Ba3Dy2P4S16 (Pbcn) was studied in LAK, where its cell volume V equals 2593 Å³ and its number of formula units Z equals 4.